DFT (r2SCAN) gives Fe25Si9 (space group P-3) a states at the Fermi level of 0.58 per eV per atom. DFT (r2SCAN) gives Ca2PdSn2 (space group P4/mbm) a states at the Fermi level of 0.24 per eV per atom. DFT (r2SCAN) gives LaIrCN (space group P4/nmm) a states at the Fermi level of 0.26 per eV per atom. DFT (r2SCAN) gives Zr3Ir2In3 (space group P-62m) a states at the Fermi level of 0.31 per eV per atom. DFT (r2SCAN) predicts that Li2NiP2 (space group P4/mbm) has a states at the Fermi level of 0.29 per eV per atom. DFT (r2SCAN) predicts that Ti8C4O3 (space group C2/m) has a states at the Fermi level of 0.42 per eV per atom. r2SCAN+rVV10 predicts that Ag5Os2Cl12 (space group P-1) has a states at the Fermi level of 0.31 per eV per atom. r2SCAN+rVV10 predicts that Ba2IrBiN (space group P4/mmm) has a states at the Fermi level of 0.32 per eV per atom. DFT (r2SCAN) gives LaAg2Zn3 (space group P6/mmm) a states at the Fermi level of 0.49 per eV per atom. DFT (r2SCAN) gives TaNb5W2 (space group I4/mmm) a states at the Fermi level of 1.07 per eV per atom. DFT (r2SCAN) predicts that Nb4AlSnC2 (space group P-6m2) has a states at the Fermi level of 0.45 per eV per atom. r2SCAN+rVV10 predicts that Zr2Te (space group C2/m) has a states at the Fermi level of 0.56 per eV per atom. DFT (r2SCAN) predicts that LaZr2 (space group Cmcm) has a states at the Fermi level of 0.64 per eV per atom. DFT (r2SCAN) gives YAg5 (space group C2/m) a states at the Fermi level of 0.42 per eV per atom. DFT (r2SCAN) predicts that Ni2Si3 (space group P6_3/mmc) has a states at the Fermi level of 0.27 per eV per atom. DFT (r2SCAN) gives Ca3Ni7Ga2 (space group R-3m) a states at the Fermi level of 0.61 per eV per atom. r2SCAN+rVV10 predicts that La8As4Se3S (space group R-3m) has a states at the Fermi level of 0.40 per eV per atom. DFT (r2SCAN) predicts that Sc3P2S (space group Immm) has a states at the Fermi level of 0.27 per eV per atom. DFT (r2SCAN) gives Ir2Pt (space group I4/mmm) a states at the Fermi level of 1.16 per eV per atom. DFT (r2SCAN) gives Y6Mg23Te (space group Fm-3m) a states at the Fermi level of 0.60 per eV per atom. DFT (r2SCAN) predicts that ScPt2In (space group Cmcm) has a states at the Fermi level of 0.43 per eV per atom.